* monoclinic La2Cu7Zn2Al (space group P2/m, No. 10): r²SCAN La 5d orbital occupancy per atom 2.7, La 5d-band center vs. E_F (occupied states) -2.31 eV, La 4f orbital occupancy per atom 0.2, La 4f-band center vs. E_F (occupied states) -2.19 eV, Cu 3d orbital occupancy per atom 9.7, Cu 3d-band center vs. E_F (occupied states) -3.13 eV
* monoclinic Tl3Pr2NdTe6 (space group C2/m, No. 12): r²SCAN+rVV10 (remark: 4f levels left out) theoretical minimum direct energy gap 1.50 eV, bandgap calculated with spin–orbit coupling (SOC) 0.61 eV, theoretical minimum direct band gap with spin-orbit coupling 1.33 eV
* spinel Sn3N4 (space group Fd-3m, No. 227): r²SCAN orientation-averaged shear modulus G 107 GPa, orientation-averaged Young's modulus 270 GPa, isotropic Poisson ratio ν 0.260, c11 282 GPa, c12 140 GPa, c13 140 GPa [measured: shear modulus = 64 GPa (γ, spinel, nanoindentation)]
* tetragonal Ni5Cu2Sn (space group I4/mmm, No. 139): r²SCAN magnetic moment per atom 0.07 Bohr magnetons per atom
* monoclinic CaLa3Rh4O12 (space group Pm, No. 6): r²SCAN formation energy -2.27 eV/atom
* tetragonal Cu2InGaS4 (space group I-4, No. 82): HSE06 theoretical minimum direct energy gap 1.71 eV, bandgap calculated with spin–orbit coupling (SOC) 1.70 eV, ρ 4.51 g cm⁻³, energy above the convex hull of competing phases 3 meV atom⁻¹
* triclinic Cu2C4N2H3SCl (space group P-1, No. 2): r²SCAN+rVV10 H 1s orbital occupancy per atom 0.6, VBM-referenced center of mass of the occupied H 1s partial DOS -7.43 eV, S 3p orbital occupancy per atom 4.4, VBM-referenced center of mass of the occupied S 3p partial DOS -4.89 eV, Cl 3p orbital occupancy per atom 5.7, VBM-referenced center of mass of the occupied Cl 3p partial DOS -3.14 eV
* ferroelectric LiNbO3 (space group R3c, No. 161), W_{Nb} center: r²SCAN with HSE06 band edges (1+/0) charge transition level above the VBM 4.24 eV, (1+/0) charge transition level below the CBM 0.79 eV